crystal	symmetry	theory	result
HoPSe4	No. 2	r2SCAN+rVV10	density 5.31 g/cm³; energy above competing phases -28 meV/atom
Y3ZnGa3Ge2	No. 189	DFT-r2SCAN	density 6.339 g/cm³; mean distance to the nearest neighbour 2.746 Å; lattice constant a 7.101 Å; lattice constant c 4.118 Å; mean distance from the Y site to its 11 nearest neighbours 3.109 Å
Sn2Te3	No. 62	r2SCAN+rVV10	density 6.27 g/cm³; energy above competing phases 42 meV/atom; cohesive energy 3.05 eV/atom; states at Fermi level 0.12 per eV per atom
BaUPt2	No. 59	DFT-r2SCAN	density 11.99 g/cm³; energy above competing phases 41 meV/atom; cohesive energy 5.54 eV/atom; states at Fermi level 0.86 per eV per atom